Computed values

* chalcopyrite BeSnAs2(101) slab, Sn termination above As, from the bulk band edges: HSE06 surface electron affinity 3.86 eV
* Gd3ONSe2 in C2/m: HSE06 computed band gap 2.77 eV
* B-terminated TiB2 (0001)–Zr (0001) interface: r2SCAN+rVV10 work of separation 7.61 J/m², work of adhesion (at most twice the metal's surface energy) 3.90 J/m², contact angle 0 degrees, spacing 1.77 Å
* Ag3BO3 in R32: r2SCAN+rVV10 formation energy -0.99 eV per atom
* Ca5Sb2As2 in Cmce: r2SCAN+rVV10 distance to the next valence band 0.28 eV
* WOF3 in P2_12_12_1: r2SCAN+U nearest neighbours (W–O) 1.81 Å, nearest neighbours (W–F) 1.86 Å
* YAgTe2 in P3m1: r2SCAN+rVV10 mean Bader basin volume (Ag) 24.4 Å³, mean Bader basin volume (Y) 16.6 Å³, mean Bader basin volume (Te) 42.2 Å³
* CaSnTeO6 in P312, at 300 K: r2SCAN lattice thermal conductivity (a) 13 W/(m K), lattice thermal conductivity (b) 13 W/(m K), lattice thermal conductivity (c) 5.2 W/(m K)
* Ir2PdAl3 in P4/mmm: r2SCAN permittivity at 633 nm (ε1) -4.2, permittivity at 633 nm (ε2) 11
* Lu3Y13O24 in P1: r2SCAN elastic constant (C44) 69.8 GPa, elastic constant (C55) 63.4 GPa, elastic constant (C66) 63.7 GPa, elastic constant (C14) -0.1 GPa, elastic constant (C15) -0.2 GPa, elastic constant (C16) -0.5 GPa
* Mg30ZnNiO32 in P4/mmm: r2SCAN+U and HSE06 electronic permittivity 3.06, ionic permittivity 6.96, refractive index 1.75, birefringence 0.000, reflectance below the gap 0.074, electronic polarisability 57.8 Å³ per formula unit
* Y2PS in C2/m: r2SCAN density of states within about 0.4 eV of the Fermi level 0.322 states/eV per atom, highest zone-centre vibration of the computed cell 325.8 cm⁻¹